Crystal  Symmetry  Case  Method  Result
CoTa5  Cmmm, #65  (010) surface plane, film thickness 13.3 Å  DFT-PBEsol  work function 4.71 eV
ScZrC  R-3m  -  DFT-r2SCAN  net magnetic moment μ 0.00 μB per atom
IrTi3N  Cmcm, #63  -  DFT-PBEsol  modulus of elasticity in shear 109 GPa; elastic modulus (E) 280 GPa
V3SrNa2O9  P21/c, #14  -  DFT-HSE06  largest absolute integrated magnetization in any V atomic sphere 0.69 μB
InAl2As3  Cm  Cm order  DFT-r2SCAN  electron effective mass 0.10 m0
CsLi2Cl3  P-4m2  -  AM05  elastic constant C33 24.12 GPa; elastic constant C44 12.70 GPa; Poisson's ratio (Voigt–Reuss–Hill average) 0.287; speed of sound (longitudinal, polycrystalline) 3.457 km s⁻¹; polycrystalline shear wave velocity 1.889 km s⁻¹; Debye temperature from elastic constants 211.3 K
CaGe3S4  Cmcm, #63  -  HSE06 + spin-orbit coupling  600 K thermoelectric power (TEP) without doping 182 uV/K; 900 K thermoelectric power (TEP) without doping 117 uV/K
P21/c SrNb2O6(011) on P63mc ZnS(10-10) [4H polytype]  -  -  r2SCAN+rVV10 with HSE06 band edges  hole barrier from SrNb2O6 into ZnS -1.52 eV; electron barrier from ZnS into SrNb2O6 -0.451 eV
InZnNb4C2  P-6m2, #187  -  DFT-r2SCAN  modulus of elasticity in shear 104 GPa; elastic modulus (E) 258 GPa; Poisson coefficient 0.25; theoretical density 7.87 g/cm³; modulus of hydrostatic compression 169 GPa; universal elastic anisotropy index 0.07
CuLaGe  P-6m2, #187  -  DFT-r2SCAN  D(EF) 0.45 per eV per atom
tetragonal TiAl3(001) on rhombohedral CuGaO2(01-12)  -  -  r2SCAN+rVV10  closest atomic contact across the interface 1.81 angstrom; interfacial dipole -0.25 eV
AgCuHgGeS4  I-4  -  DFT-r2SCAN  Ge 4s PDOS per atom integrated over occupied states 1.2; occupied Ge 4s band centre relative to the VBM -10.79 eV; Ge 4p PDOS per atom integrated over occupied states 2.1; S 3p PDOS per atom integrated over occupied states 4.8; occupied S 3p band centre relative to the VBM -3.70 eV